[r²SCAN+rVV10] RbLaHgSe3 [Cmcm]: atomic volume = 31.3 Å³/atom
[r²SCAN+rVV10 shifted to the HSE06 gap] Ra2PI [#166]: refractive index perpendicular to the c axis at 589 nm = 2.66, refractive index at 589 nm for light polarized along c = 2.59
[r²SCAN+U] Sc2Cr2O7 [C2/m]: net magnetic moment μ = 0.00 μB per atom
[r²SCAN+rVV10] rock-salt manganese telluride [#225]: density = 6.21 g/cc, E_hull (compound itself excluded from the hull) = 57 meV per atom, cohesive energy = 3.48 eV atom⁻¹ [experiment: MnTe (P63/mmc): cohesive energy = 3.03 eV per atom (heats of formation); MnTe (α, NiAs type, P63/mmc): density = 6.062 g/cm³ (298 K, X-ray unit cell volume)]
[DFT (r2SCAN)] BaNiZn2Ga [#123]: plasma frequency = 3.55 eV, root-mean-square Fermi velocity = 4.37 ×10⁵ m/s, figure of merit ρ0λ = 19.0 ×10⁻¹⁶ Ω m², lowest plasma frequency ωp = 3.26 eV, ωp,max = 4.05 eV, ρλ product along the best axis = 14.6 ×10⁻¹⁶ Ω m²
[DFT (r2SCAN)] RhPtSb2 [P-3m1]: interband ε2 at 0.5 eV = 48, interband ε2 at 0.75 eV = 34, interband ε2 at 1 eV = 26, interband ε2 at 1.25 eV = 25, interband ε2 at 1.5 eV = 21, interband ε2 at 2 eV = 15
[hybrid DFT (HSE06)] K3CuSnSi3 [#31]: calculated VBM–CBM gap = 1.48 eV
[optPBE-vdW] Ba2LuPO6 [#225], (001) in-plane biaxial strain of +0.8%: lowest zone-center optical phonon frequency (negative if imaginary) = 131.9 cm⁻¹
[DFT (r2SCAN)] TaMnCo2 [#225]: bulk modulus B0 = 204 GPa
[DFT (r2SCAN)] Na2UF8 [#139], hole self-trapping: polaron self-trapping energy = 1.49 eV, level position above the VBM = 3.61 eV, structural distortion energy ΔE_dist = 2.12 eV
[DFT (r2SCAN)] Li6US6 [#166]: Vzz at the S nucleus = 1.39 ×10²¹ V/m², (Vxx − Vyy)/Vzz at the S site = 0.13, S quadrupolar coupling magnitude = 2.34 MHz, position of the highest-frequency peak in the sulfur NQR spectrum = 1.17 MHz
[r²SCAN+rVV10] monolayer MoS2 on Sb(01-12): energy per unit area to separate the interface into unrelaxed slabs = 0.357 J m⁻², interfacial separation d_int = 3.34 angstrom, work function Φ of the contact = 4.18 eV, vacuum-level shift ΔE_vac upon sheet adsorption = 0.359 eV
[DFT (r2SCAN)] Cs2AlTi2BO8 [Pna21]: ΔEf = -2.93 eV atom⁻¹
[hybrid DFT (HSE06)] zinc-blende CdTe [F-43m], (100) surface, ending in half a plane of Cd over Te, from the bulk band edges: valence band maximum below the vacuum level = 5.53 eV [experiment: CdTe (F-43m): surface ionisation energy = 5.78 eV]
[DFT (r2SCAN)] CuScSnS3 [Pnma]: avg. Bader vol. (Cu) = 12.3 Å³, avg. Bader vol. (Sc) = 10.2 Å³, avg. Bader vol. (Sn) = 21.3 Å³, avg. Bader vol. (S) = 24.7 Å³
[DFT (LDA)] RbAgO2 [#15]: atomic volume = 20.3 Å³/atom
[DFT (r2SCAN)] Sc0.25Ca0.75Cu2Si2 [#139], random mixed crystal: ΔEf = -0.45 eV atom⁻¹
[RPBE] PdAu (112) surface [#141]: E_ads of OH (RPBE) = 1.05 eV
[SevenNet-0 (machine-learned potential)] SrRhGe3 [#107]: lowest zone-center optical phonon frequency (negative if imaginary) = 62.20 cm⁻¹
[DFT (r2SCAN)] NaPuWO4(SO4) [#82]: magnetisation μ0M = 0.38 T
[DFT (r2SCAN)] PtCu4Zn3 [#51]: interband ε2 at 0.5 eV = 119, interband ε2 at 0.75 eV = 73, interband ε2 at 1 eV = 36, interband ε2 at 1.25 eV = 24, interband ε2 at 1.5 eV = 18, interband ε2 at 2 eV = 9.2
[r²SCAN with HSE06 band edges] SrSnTeO6 [#149], tin-on-tellurium antisite defect (remark: further charges may be stable): zero-phonon line (ZPL) for electron capture at q = -1 = 1.93 eV, E_rel (e⁻ capture at q = -1) = 1.19 eV, mean energy of the phonons coupled to electron capture by a center of charge -1 = 48 meV, lower bound on the electron–phonon coupling strength (Huang–Rhys S) for electron capture at defect charge -1 = 24.7, classical barrier for nonradiative electron capture in the -1 charge state = 0.12 eV, PL peak position for radiative electron capture by the -1 charge state = 0.74 eV
[DFT (r2SCAN)] K2AuBr2Cl2 [Cmmm], -1.5% biaxial strain in the (001) plane, other dimensions held: lowest zone-center optical phonon frequency (negative if imaginary) = 50.26 cm⁻¹
[DFT (r2SCAN)] L12 TaIr3: mean linear CTE at 300 K = 6.0 10⁻⁶/K, mean coefficient of linear thermal expansion from 300 to 1000 K = 6.3 10⁻⁶/K, direction-averaged linear thermal expansivity at 300 K from a full quasi-harmonic calculation = 6.3 10⁻⁶/K, mode-averaged Grüneisen parameter ⟨γ⟩ at T = 300 K = 2.33, (∂P/∂T)_V at 300 K = 6.3 MPa/K, ΔVZP/V_static = 0.20 % of volume